Calculated properties

At the r²SCAN+rVV10 level, I4/mcm Nb5Si3(100) on Fm-3m BaTe(100) shows a shortest nearest-neighbor distance across the interface of 2.90 Å.